DFT results

PBEsol+DMFT at 600 K with a fixed double counting predicts that AgPd9Ni2Te2 [#123] (double counting: fixed, bands: pbesol, kelvin: 600) has a magnetic ions' share of the states at the poorer edge of the gap by DMFT, taken as 0 if there is no gap or a wide band sets it of 0.00 %.
PBEsol+DMFT at 600 K with U = 6.9 eV and a fixed double counting predicts that Heusler SnCo2Sc (u: 6.9, double counting: fixed, bands: pbesol, kelvin: 600) has a magnetic ions' share of the states at the poorer edge of the gap by DMFT, taken as 0 if there is no gap or a wide band sets it of 0.00 %.
PBEsol+DMFT at 600 K with a fixed double counting predicts that Ba2NiH5 [P4/nmm] (double counting: fixed, bands: pbesol, kelvin: 600) has a magnetic ions' share of the states at the poorer edge of the gap by DMFT, taken as 0 if there is no gap or a wide band sets it of 0.00 %.
r²SCAN+DMFT at 600 K gives CuNiGe2O6 [P-1] (double counting: following, bands: r2scan, kelvin: 600) a magnetic ions' share of the states at the poorer edge of the gap by DMFT, taken as 0 if there is no gap or a wide band sets it of 7 %.